rock-salt YP in Fm-3m, P 2p3/2 core level by HSE06 (remark: The crystal has few states at the Fermi level, so the lifted electron may raise that level in the supercell, and the energy with it. In r2SCAN such crystals' lines lay up to 0.8 eV above those with the electron taken out) => BE relative to EF 127.58 eV
protactinium nickel zinc germanide (Pa2Ni3ZnGe4) in P-4m2, no. 115, Ge 3d core electrons, reference: germanium, in space group 227 by r2SCAN => BE relative to EF 28.79 eV, core-electron binding energy shift (ΔCEBE) -0.57 eV, initial-state term of the binding energy shift ΔEB -0.29 eV, BE shift due to core-hole screening -0.28 eV
Ca3Cu8Sn4 intermetallic in P63mc, no. 186, Sn 3d core electrons, reference: white tin, in space group 141 by r2SCAN => BE relative to EF 484.59 eV, core-electron binding energy shift (ΔCEBE) -0.31 eV, initial-state term of the binding energy shift ΔEB -0.41 eV, BE shift due to core-hole screening 0.10 eV
Zr2Zn intermetallic in I4/mmm, no. 139, Zr 3d5/2 core electrons by HSE06 => BE relative to EF 178.01 eV
PdAl2 intermetallic in Fm-3m, no. 225, Pd 3d core electrons, reference: palladium, in space group 225 by r2SCAN => BE relative to EF 337.36 eV, core-electron binding energy shift (ΔCEBE) 2.28 eV, initial-state term of the binding energy shift ΔEB 1.50 eV, BE shift due to core-hole screening 0.78 eV
aluminum tantalum nitride (AlTa3N4) in Pm-3m, no. 221, Ta 4f core electrons, reference: tantalum, in space group 229 by r2SCAN => BE relative to EF 23.81 eV, core-electron binding energy shift (ΔCEBE) 2.21 eV, initial-state term of the binding energy shift ΔEB 2.42 eV, BE shift due to core-hole screening -0.21 eV
TiNiSi-type MnCoGe, Mn 2p core electrons, reference: ferromagnetic MnP, in space group 62 by r2SCAN => BE relative to EF 638.88 eV, core-electron binding energy shift (ΔCEBE) 0.18 eV, initial-state term of the binding energy shift ΔEB -0.43 eV, BE shift due to core-hole screening 0.60 eV
ScMn2C2 in Fddd, Mn 2p core level, reference: ferromagnetic MnP, in space group 62 by r2SCAN => BE relative to EF 638.87 eV, core-electron binding energy shift (ΔCEBE) 0.17 eV, initial-state term of the binding energy shift ΔEB 0.10 eV, BE shift due to core-hole screening 0.08 eV
NbRh intermetallic in P4/mmm, no. 123, Nb 3d core electrons, reference: niobium, in space group 229 by r2SCAN => BE relative to EF 203.02 eV, core-electron binding energy shift (ΔCEBE) 0.72 eV, initial-state term of the binding energy shift ΔEB 0.78 eV, BE shift due to core-hole screening -0.06 eV
RuAl6 intermetallic in Cmcm, no. 63, Al 2p3/2 core electrons by HSE06 => BE relative to EF 73.09 eV
Ti2AlC MAX phase, Al 2p3/2 core electrons by HSE06 => BE relative to EF 72.08 eV
Sc10RuAg3 intermetallic in P63/mmc, no. 194, Sc 2p core electrons, reference: scandium, in space group 194 by r2SCAN => BE relative to EF 398.53 eV, core-electron binding energy shift (ΔCEBE) 0.23 eV, initial-state term of the binding energy shift ΔEB 0.15 eV, BE shift due to core-hole screening 0.07 eV